| Formula | Space group | Method | States at the Fermi level [per eV per atom] |
|---|---|---|---|
| tetragonal Ti4TaZn3 | P4/mmm | r2SCAN meta-GGA | 0.60 |
| rhombohedral Th2RuSe | R-3m | r2SCAN+rVV10 | 0.27 |
| Hf4InC2Te | P-6m2 | r2SCAN meta-GGA | 0.15 |
| La4CBiSb | Cmcm | r2SCAN+rVV10 | 0.55 |
| monoclinic Dy8Rh5C12 | C2/m | r2SCAN meta-GGA | 0.20 |
| rhombohedral Sr3Rh7Ga2 | R-3m | r2SCAN meta-GGA | 0.35 |
| CaCo4Sn2Ge4 | I-42m | r2SCAN meta-GGA | 0.38 |
| orthorhombic CrFe2Rh | Pmm2 | r2SCAN meta-GGA | 0.89 |
| BaMg2AgAu | I4mm | r2SCAN meta-GGA | 0.45 |
| orthorhombic Ca2NiCuSn4 | Amm2 | r2SCAN meta-GGA | 0.35 |
| cubic Be | Im-3m | r2SCAN meta-GGA | 0.11 |
| Ca2YPt7P3 | I-4m2 | r2SCAN meta-GGA | 0.31 |
| tetragonal MnPtZnGa | I-4m2 | r2SCAN meta-GGA | 0.29 |
| Ti3Co | Cmcm | r2SCAN meta-GGA | 0.86 |
| monoclinic Sc2Ta3Ge4 | P21/c | r2SCAN meta-GGA | 0.39 |
| monoclinic Ta5Mn | C2/m | r2SCAN meta-GGA | 0.91 |